Calculated properties

We ran r2SCAN+rVV10 on KPdH2Cl8 (P-1, #2) and found that its magnetisation is 0.042 T.
When CrTiBr6 (C2/c, #15) is calculated with r2SCAN+U+rVV10, the electron mass within layers is 6.0 m_e, the electron density of states mass is 4.9 m_e, the effective density of conduction states at 300 K is 2.7e+20 per cm³, the distance to the next conduction band of its spin is 0.00 eV, the hole mass is 8.6 m_e and the hole mass within layers is 6.5 m_e.
We ran GGA-PBEsol on Rh_Al in purple gold (AuAl2) (1 out of 32) (remark: doubtful) and found that its substitution energy is 0.89 eV.
We ran r2SCAN+rVV10 on SrSnF4 (P4/nmm) and found that its bulk modulus is 37 GPa.